Computed values

r2SCAN+rVV10 shifted to the HSE06 gap run on ordered InSb₀.₅P₀.₅ (space group Cm) finished: static refractive index n(0) = 3.45, high-frequency dielectric constant ε_∞ = 11.9, refractive index at 589 nm = 3.98, zero-frequency electronic birefringence Δn(0) = 0.072, birefringence at 589 nm = 0.383, direct absorption edge (α = 1 μm⁻¹) = 0.79 eV
r2SCAN+U run on Rb13Fe17O32 (space group I-4) finished: shear modulus = 25 GPa, Young modulus = 65 GPa
HSE06 run on Co₇Ni₅ (space group Pmm2), under uniaxial strain of +3% in the [001] direction finished: density of states within about 0.4 eV of the Fermi energy = 0.305 states/eV per atom, spin polarization P close to the Fermi level = -26.58 %, maximum local spin moment = 2.231 Bohr magnetons
r2SCAN+rVV10 shifted to the HSE06 gap run on Cs2NdTbS4 (space group P-3m1) finished: refractive index at 589 nm (E ⊥ c) = 2.31, refractive index n_c at 589 nm = 2.23
r2SCAN+rVV10 run on galaxite (Al₂MnO₄) finished: phonon mean-free-path at a normalised accumulated thermal conductivity of 0.5 at 300 K (Peierls–Boltzmann equation, r²SCAN) = 47.5 nm, 4-phonon to total scattering rate ratio for heat-carrying modes (phonon BTE, r2SCAN, 300 K) = 3.0 %
r2SCAN+D4 run on CuTe (space group P3m1) finished: bulk modulus B_0 = 42 GPa
SevenNet-l3i5 (machine-learned potential) run on BaCuPS₄ (space group I-4) finished: Hill-averaged shear modulus G_H = 6.47 GPa, isotropic Young's modulus in the Voigt–Reuss–Hill (VRH) scheme = 18.20 GPa, second-order elastic constant C11 = 59.05 GPa, second-order elastic constant C12 = 35.14 GPa, second-order elastic constant C13 = 29.13 GPa, second-order elastic constant C33 = 27.37 GPa
rev-vdW-DF2 run on AuCl3 (space group P21/c), +1.5% shear strain between [001] and [010] finished: calculated VBM–CBM gap = 1.02 eV
HSE06 + spin-orbit coupling run on Rb₂S₃Si (space group C2/m), electron transport finished: highest power factor normalised by the relaxation time at 300 K = 4.9 ×10¹⁰ W/(m K² s), highest power factor normalised by the relaxation time at 600 K = 13 ×10¹⁰ W/(m K² s), highest power factor normalised by the relaxation time at 900 K = 19 ×10¹⁰ W/(m K² s)
r2SCAN+rVV10 run on hexagonal V₂AlC(0001) on a hexagonal TlInS₂(0001) substrate finished: shortest distance across the interface = 2.64 Å, interfacial dipole = 1.05 eV
r²SCAN run on CoCuGaTi (space group F-43m) finished: imaginary part of the interband dielectric function at 3 eV = 14, imaginary part of the interband dielectric function at 5 eV = 11
r2SCAN+U run on MnO₄Tb (space group I4₁/amd) finished: electron effective mass in the ab plane = 8.9 m₀, electron effective mass along the c axis = 2.8 m₀